Calculations on IrCoGe [#129] with PBEsol+DMFT yield a linear specific heat coefficient γ of 13.761 mJ/(mol K²).
Calculations on Al3NP2 [#44] with r²SCAN yield a lowest ω_opt(Γ) (< 0 if imaginary) of 160.1 cm^-1, an isotropically averaged linear thermal expansion coefficient (TEC) at 300 K of 4.133 10⁻⁶/K, a mode-averaged Grüneisen parameter at T = 300 K of 0.737, a constant-pressure heat capacity (Cp) at 300 K of 114.96 J/(mol K) and an absolute entropy at 298.15 K of 102.42 J/(mol K).
With r²SCAN, we obtain for LaCoZnGa2 [#123] an energy above the ground-state hull of 127 meV per atom, an E_coh per atom of 3.58 eV atom⁻¹, a DOS at the Fermi level of 0.16 per eV per atom, a band-structure Sommerfeld coefficient γ_band of 1.85 mJ/(mol K²) and a mass per unit volume of 6.97 g cm⁻³.
Calculations on YRhO3 [#62] with r²SCAN, harmonic yield an ω_upper/ω_lower of the lowest phonon gap (r2SCAN, 1 if none) of 1, an E_ZPE (r2SCAN) of 65.4 meV per atom and an entropy of lattice vibrations at 298 K at the r2SCAN level of 95.5 J/(mol K).
With r²SCAN, we obtain for Ti2Ta4Si3C3 [#15] an energy above the ground-state hull of 77 meV per atom, an E_coh per atom of 7.19 eV atom⁻¹, a DOS at the Fermi level of 0.45 per eV per atom, a band-structure Sommerfeld coefficient γ_band of 12.8 mJ/(mol K²), a mass per unit volume of 9.75 g cm⁻³ and a formation energy E_f calculated with spin–orbit coupling (SOC) of -0.687 eV atom⁻¹.
With r²SCAN, we obtain for ZrTi3C2 [#164] an energy above the ground-state hull of 78 meV per atom, an E_coh per atom of 6.50 eV atom⁻¹, a DOS at the Fermi level of 0.55 per eV per atom, a band-structure Sommerfeld coefficient γ_band of 7.80 mJ/(mol K²) and a mass per unit volume of 4.99 g cm⁻³.
Calculations on cubic antiperovskite Ca3NBi with PBEsol yield an isotropically averaged linear thermal expansion coefficient (TEC) at 300 K of 13.18 10⁻⁶/K, a mode-averaged Grüneisen parameter at T = 300 K of 1.405, a constant-pressure heat capacity (Cp) at 300 K of 116.05 J/(mol K) and an absolute entropy at 298.15 K of 158.55 J/(mol K).
Experiment gives CrO3 (Ama2) a standard entropy of 73.2 J/(mol K). With r²SCAN+rVV10, we obtain for chromium(VI) oxide (CrO3) [#14] a 50 K vibrational entropy of 13.6 J/(mol K), a 100 K vibrational entropy of 32.0 J/(mol K), a 200 K vibrational entropy of 64.0 J/(mol K), a 298 K vibrational entropy of 89.2 J/(mol K), a 600 K vibrational entropy of 144.4 J/(mol K) and a 1000 K vibrational entropy of 191.2 J/(mol K).
Calculations on KAlTe2 [#140] with r²SCAN+rVV10 yield an isochoric heat capacity C_V at T = 50 K of 44.8 J/(mol K), an isochoric heat capacity C_V at T = 100 K of 71.2 J/(mol K), an isochoric heat capacity C_V at T = 200 K of 89.2 J/(mol K), an isochoric heat capacity C_V at T = 298 K of 94.4 J/(mol K), an isochoric heat capacity C_V at T = 600 K of 98.4 J/(mol K) and an isochoric heat capacity C_V at T = 1000 K of 99.2 J/(mol K).
Calculations on Al3Mo2Cu [#123] ((001) in-plane biaxial strain of +2%) with PBEsol+DMFT yield a linear specific heat coefficient γ of 9.654 mJ/(mol K²).
Calculations on Ti6AuSb2 [#189] with r²SCAN yield an energy above the ground-state hull of 56 meV per atom, an E_coh per atom of 4.53 eV atom⁻¹, a DOS at the Fermi level of 0.74 per eV per atom, a band-structure Sommerfeld coefficient γ_band of 15.75 mJ/(mol K²), a mass per unit volume of 7.31 g cm⁻³ and a formation energy E_f calculated with spin–orbit coupling (SOC) of -0.474 eV atom⁻¹.
Calculations on TiGeAs [P4/nmm] with PBEsol+DMFT yield a linear specific heat coefficient γ of 2.925 mJ/(mol K²).